Calculated properties

Calculations on orthorhombic CdSSe<sub>4</sub>Zn<sub>4</sub> in Imm2, orthorhombic with HSE06 yield a high-frequency dielectric constant of 5.88, a n of 2.43, a Δn of 0.008, a sub-bandgap reflectance of 0.173 and a high-frequency polarizability α<sub>∞</sub> of 34.3 Å³ per formula unit.
Calculations on Pr3NbO4Cl6 in P63/m with r2SCAN (remark: has imaginary modes) yield a high-frequency dielectric constant of 3.98, a n of 2.00, a Δn of 0.109, a sub-bandgap reflectance of 0.110, a high-frequency polarizability α<sub>∞</sub> of 33.7 Å³ per formula unit and a max. polar LO freq. of 759 cm⁻¹.
Calculations on LaAsP4 in P21/m with r2SCAN yield a high-frequency dielectric constant of 11.3, an ionic dielectric constant of 2.79, a n of 3.37, a Δn of 0.272, a sub-bandgap reflectance of 0.294 and a high-frequency polarizability α<sub>∞</sub> of 25.6 Å³ per formula unit.
With HSE06, we obtain for orthorhombic silver metasilicate in P2<sub>1</sub>2<sub>1</sub>2<sub>1</sub>, orthorhombic a high-frequency dielectric constant of 3.88, a n of 1.97, a Δn of 0.016, a sub-bandgap reflectance of 0.107 and a high-frequency polarizability α<sub>∞</sub> of 9.42 Å³ per formula unit.